{"compound": "monoclinic CuTeSeI", "space_group": "P2_1/c", "system": "temperature: 300", "method": "Boltzmann equation in r2SCAN+rVV10", "average lattice thermal conductivity at 300 K from the Boltzmann transport equation with r2SCAN [W/m·K]": 0.81, "smallest principal value of the lattice thermal conductivity tensor at 300 K from the Boltzmann transport equation with r²SCAN [W/m·K]": 0.29, "ratio of maximum to minimum directional lattice thermal conductivity at 300 K from the Boltzmann transport equation with the r2SCAN functional": 4.74, "mean fractional phonon linewidth at T = 300 K from r²SCAN Boltzmann transport calculations [%]": 2.83, "relative coherence contribution to the lattice thermal conductivity at 300 K (BTE, r2SCAN) [%]": 7.37}
{"compound": "tetragonal ZnGa2GeN4", "space_group": "I-4", "system": "temperature: 300, grain: 20", "method": "Boltzmann equation in r2SCAN", "average lattice thermal conductivity at 300 K from the Boltzmann transport equation with r2SCAN [W/m·K]": 86.76, "smallest principal value of the lattice thermal conductivity tensor at 300 K from the Boltzmann transport equation with r²SCAN [W/m·K]": 85.11, "ratio of maximum to minimum directional lattice thermal conductivity at 300 K from the Boltzmann transport equation with the r2SCAN functional": 1.03, "mean fractional phonon linewidth at T = 300 K from r²SCAN Boltzmann transport calculations [%]": 0.32, "relative coherence contribution to the lattice thermal conductivity at 300 K (BTE, r2SCAN) [%]": 0.15, "direction-averaged κL (r2SCAN, 300 K, 20 nm grains) [W/m·K]": 10.8}
{"compound": "orthorhombic PbGeO3 (lead metagermanate)", "space_group": "Cmc2_1", "system": "temperature: 300", "method": "Boltzmann equation in r2SCAN", "average lattice thermal conductivity at 300 K from the Boltzmann transport equation with r2SCAN [W/m·K]": 1.39, "smallest principal value of the lattice thermal conductivity tensor at 300 K from the Boltzmann transport equation with r²SCAN [W/m·K]": 1.23, "ratio of maximum to minimum directional lattice thermal conductivity at 300 K from the Boltzmann transport equation with the r2SCAN functional": 1.34, "mean fractional phonon linewidth at T = 300 K from r²SCAN Boltzmann transport calculations [%]": 6.56, "relative coherence contribution to the lattice thermal conductivity at 300 K (BTE, r2SCAN) [%]": 19.57}
{"compound": "In2Al2GeTe4", "space_group": "C2", "system": "temperature: 300", "method": "Boltzmann equation in r2SCAN+rVV10", "average lattice thermal conductivity at 300 K from the Boltzmann transport equation with r2SCAN [W/m·K]": 4.30, "smallest principal value of the lattice thermal conductivity tensor at 300 K from the Boltzmann transport equation with r²SCAN [W/m·K]": 3.80, "ratio of maximum to minimum directional lattice thermal conductivity at 300 K from the Boltzmann transport equation with the r2SCAN functional": 1.29, "mean fractional phonon linewidth at T = 300 K from r²SCAN Boltzmann transport calculations [%]": 1.00, "relative coherence contribution to the lattice thermal conductivity at 300 K (BTE, r2SCAN) [%]": 1.00}
{"compound": "cubic LiTiCoSi", "space_group": "F-43m", "system": "temperature: 300", "method": "Boltzmann equation in r2SCAN", "average lattice thermal conductivity at 300 K from the Boltzmann transport equation with r2SCAN [W/m·K]": 32.65, "smallest principal value of the lattice thermal conductivity tensor at 300 K from the Boltzmann transport equation with r²SCAN [W/m·K]": 32.65, "ratio of maximum to minimum directional lattice thermal conductivity at 300 K from the Boltzmann transport equation with the r2SCAN functional": 1.00, "mean fractional phonon linewidth at T = 300 K from r²SCAN Boltzmann transport calculations [%]": 0.40, "relative coherence contribution to the lattice thermal conductivity at 300 K (BTE, r2SCAN) [%]": 0.00}
{"compound": "3C-silicon carbide", "system": "temperature: 300, grain: 20", "method": "Boltzmann equation in r2SCAN+rVV10", "average lattice thermal conductivity at 300 K from the Boltzmann transport equation with r2SCAN [W/m·K]": 501.17, "smallest principal value of the lattice thermal conductivity tensor at 300 K from the Boltzmann transport equation with r²SCAN [W/m·K]": 501.17, "ratio of maximum to minimum directional lattice thermal conductivity at 300 K from the Boltzmann transport equation with the r2SCAN functional": 1.00, "mean fractional phonon linewidth at T = 300 K from r²SCAN Boltzmann transport calculations [%]": 0.13, "relative coherence contribution to the lattice thermal conductivity at 300 K (BTE, r2SCAN) [%]": 0.66, "average lattice thermal conductivity at 300 K for a grain size of 20 nm (r2SCAN+rVV10) [W/m·K]": 37.85, "measured": "thermal conductivity = 4.9 W/(cm K) (β)"}
{"compound": "TlAgAl2Si2O8", "space_group": "R3", "system": "temperature: 300", "method": "Boltzmann equation in r2SCAN", "average lattice thermal conductivity at 300 K from the Boltzmann transport equation with r2SCAN [W/m·K]": 1.10, "smallest principal value of the lattice thermal conductivity tensor at 300 K from the Boltzmann transport equation with r²SCAN [W/m·K]": 1.10, "ratio of maximum to minimum directional lattice thermal conductivity at 300 K from the Boltzmann transport equation with the r2SCAN functional": 1.00, "mean relative phonon linewidth at 300 K (r2SCAN) [%]": 4.2, "relative coherence contribution to the lattice thermal conductivity at 300 K (BTE, r2SCAN) [%]": 46.39}
{"compound": "tetragonal In2SiTe", "space_group": "I-42d", "system": "temperature: 300", "method": "Boltzmann equation in r2SCAN+rVV10", "average lattice thermal conductivity at 300 K from the Boltzmann transport equation with r2SCAN [W/m·K]": 6.16, "smallest principal value of the lattice thermal conductivity tensor at 300 K from the Boltzmann transport equation with r²SCAN [W/m·K]": 5.48, "ratio of maximum to minimum directional lattice thermal conductivity at 300 K from the Boltzmann transport equation with the r2SCAN functional": 1.19, "mean fractional phonon linewidth at T = 300 K from r²SCAN Boltzmann transport calculations [%]": 0.75, "relative coherence contribution to the lattice thermal conductivity at 300 K (BTE, r2SCAN) [%]": 1.44}